First-principles data

Ni2CuGa2 (space group P4/mbm); r2SCAN; interband ε_2 at 0.5 eV 32; interband ε_2 at 0.75 eV 20; interband ε_2 at 1 eV 15; interband ε_2 at 1.25 eV 12; interband ε_2 at 1.5 eV 15; interband ε_2 at 2 eV 20